Calculated properties

Ni<sub>4</sub>TiGeO<sub>8</sub> [F-43m] by r2SCAN+U -> electron DOS effective mass 0.41 mₑ, effective density of states in the conduction band at 300 K 6.6e+18 cm⁻³, splitting between the lowest CB and the next like-spin CB 0.12 eV, m<sub>h</sub>* 2.8 mₑ, hole DOS effective mass 9.1 mₑ, N<sub>v</sub> at 300 K 6.9e+20 cm⁻³
Cs<sub>3</sub>PuO<sub>4</sub>(OH)<sub>2</sub>·H<sub>2</sub>O [P2<sub>1</sub>/c] by r2SCAN -> electron DOS effective mass 16 mₑ, effective density of states in the conduction band at 300 K 1.7e+21 cm⁻³, splitting between the lowest CB and the next like-spin CB 0.00 eV, energy offset to the CBM of the other spin channel 0.07 eV, hole DOS effective mass 27 mₑ, N<sub>v</sub> at 300 K 3.6e+21 cm⁻³